DFT results

crystal  symmetry  method  result
Li2Ni3CuSi2  P-4m2  DFT (r2SCAN)  unit cell volume 84.88 Å³; number of atoms in the cell 8
Al2Au2SeS3  P1, no. 1  hybrid DFT (HSE06)  unit cell volume 156.6 Å³; number of atoms in the cell 8; volume per atom 19.58 Å³